DFT results

* Ca₂PtSi₂ (No. 12): r2SCAN+DMFT at 600 K with a fixed double counting relative DMFT spectral weight of the magnetic ions at the poorer gap edge (taken as 0 for no gap or a gap set by a wide band) 0.00 %
* Rh₄SnV₃O₁₆ (No. 25), double counting: following, bands: pbesol, kelvin: 600: PBEsol+DMFT at 600 K relative DMFT spectral weight of the magnetic ions at the poorer gap edge (taken as 0 for no gap or a gap set by a wide band) 18 %
* Ti₂TaMn₃Ge₃ (No. 38), double counting: fixed, bands: r2scan, kelvin: 600: r2SCAN+DMFT at 600 K with a fixed double counting relative DMFT spectral weight of the magnetic ions at the poorer gap edge (taken as 0 for no gap or a gap set by a wide band) 0.00 %
* Mn5FeCo6 (Cmmm): r2SCAN+DMFT at 600 K with a fixed double counting relative DMFT spectral weight of the magnetic ions at the poorer gap edge (taken as 0 for no gap or a gap set by a wide band) 0.00 %, average long-lived magnetic moment of the Mn atoms from DMFT 3.13 Bohr magnetons
* Mn₅Fe (No. 65): PBEsol+DMFT at 600 K with a fixed double counting relative DMFT spectral weight of the magnetic ions at the poorer gap edge (taken as 0 for no gap or a gap set by a wide band) 0.00 %, average long-lived magnetic moment of the Mn atoms from DMFT 3.13 Bohr magnetons
* Fe₅Ge (No. 123), double counting: fixed, bands: pbesol, kelvin: 600: PBEsol+DMFT at 600 K with a fixed double counting relative DMFT spectral weight of the magnetic ions at the poorer gap edge (taken as 0 for no gap or a gap set by a wide band) 0.00 %, average long-lived magnetic moment of the Fe atoms from DMFT 1.69 Bohr magnetons
* Zr₂Nb₅WFe₁₁ (No. 187), double counting: fixed, bands: pbesol, kelvin: 600: PBEsol+DMFT at 600 K with a fixed double counting relative DMFT spectral weight of the magnetic ions at the poorer gap edge (taken as 0 for no gap or a gap set by a wide band) 0.00 %
* Nb₃Fe₈Zn (No. 160): PBEsol+DMFT at 600 K with a fixed double counting relative DMFT spectral weight of the magnetic ions at the poorer gap edge (taken as 0 for no gap or a gap set by a wide band) 0.00 %
* CaFeZnAs₂ (No. 129), double counting: fixed, bands: r2scan, kelvin: 600: r2SCAN+DMFT at 600 K with a fixed double counting relative DMFT spectral weight of the magnetic ions at the poorer gap edge (taken as 0 for no gap or a gap set by a wide band) 0.00 %
* TiV₃Pd₈ (No. 47), double counting: fixed, bands: r2scan, kelvin: 600: r2SCAN+DMFT at 600 K with a fixed double counting relative DMFT spectral weight of the magnetic ions at the poorer gap edge (taken as 0 for no gap or a gap set by a wide band) 0.00 %
* Sr₂RuNbO₆ (No. 98), double counting: following, bands: r2scan, kelvin: 600: r2SCAN+DMFT at 600 K relative DMFT spectral weight of the magnetic ions at the poorer gap edge (taken as 0 for no gap or a gap set by a wide band) 0.00 %
* Li₃Fe₂IrAs₃ (No. 59), double counting: fixed, bands: r2scan, kelvin: 600: r2SCAN+DMFT at 600 K with a fixed double counting relative DMFT spectral weight of the magnetic ions at the poorer gap edge (taken as 0 for no gap or a gap set by a wide band) 0.00 %
* NiPd₂ (No. 71), double counting: fixed, bands: pbesol, kelvin: 600: PBEsol+DMFT at 600 K with a fixed double counting relative DMFT spectral weight of the magnetic ions at the poorer gap edge (taken as 0 for no gap or a gap set by a wide band) 0.00 %
* CaFeAs₂ (No. 11), double counting: fixed, bands: pbesol, kelvin: 600: PBEsol+DMFT at 600 K with a fixed double counting relative DMFT spectral weight of the magnetic ions at the poorer gap edge (taken as 0 for no gap or a gap set by a wide band) 0.00 %
* ZrVO₄ (No. 13), double counting: following, bands: r2scan, kelvin: 1200: r2SCAN+DMFT at 1200 K relative DMFT spectral weight of the magnetic ions at the poorer gap edge (taken as 0 for no gap or a gap set by a wide band) 82 %
* ScTiN2 (R-3m): r2SCAN+DMFT at 600 K with a fixed double counting relative DMFT spectral weight of the magnetic ions at the poorer gap edge (taken as 0 for no gap or a gap set by a wide band) 0.00 %
* Co₃MnTa₄Te₈ (No. 156), double counting: fixed, bands: r2scan, kelvin: 600: r2SCAN+DMFT at 600 K with a fixed double counting relative DMFT spectral weight of the magnetic ions at the poorer gap edge (taken as 0 for no gap or a gap set by a wide band) 0.00 %
* Ho₂Ta₂C₃ (No. 12): PBEsol+DMFT at 600 K with a fixed double counting (remark: 4f levels left out) relative DMFT spectral weight of the magnetic ions at the poorer gap edge (taken as 0 for no gap or a gap set by a wide band) 0.00 %
* TiMn₂ Laves phase, double counting: fixed, bands: pbesol, kelvin: 600: PBEsol+DMFT at 600 K with a fixed double counting relative DMFT spectral weight of the magnetic ions at the poorer gap edge (taken as 0 for no gap or a gap set by a wide band) 0.00 %, average long-lived magnetic moment of the Mn atoms from DMFT 0.90 Bohr magnetons
* Co₃SnB (No. 221): r2SCAN+DMFT at 600 K with a fixed double counting relative DMFT spectral weight of the magnetic ions at the poorer gap edge (taken as 0 for no gap or a gap set by a wide band) 0.00 %
* Fe₅Ni₅Si₆ (No. 38), double counting: fixed, bands: r2scan, kelvin: 600: r2SCAN+DMFT at 600 K with a fixed double counting relative DMFT spectral weight of the magnetic ions at the poorer gap edge (taken as 0 for no gap or a gap set by a wide band) 0.00 %
* LaFe₂CAs (No. 63), double counting: fixed, bands: pbesol, kelvin: 600: PBEsol+DMFT at 600 K with a fixed double counting relative DMFT spectral weight of the magnetic ions at the poorer gap edge (taken as 0 for no gap or a gap set by a wide band) 0.00 %
* Ge2VN4 (P63/mmc), j: 0.0, double counting: fixed, bands: pbesol, kelvin: 600: PBEsol+DMFT at 600 K with J = 0 eV and a fixed double counting relative DMFT spectral weight of the magnetic ions at the poorer gap edge (taken as 0 for no gap or a gap set by a wide band) 0.00 %
* SrNbO3 (Pnma): PBEsol+DMFT at 600 K relative DMFT spectral weight of the magnetic ions at the poorer gap edge (taken as 0 for no gap or a gap set by a wide band) 0.00 %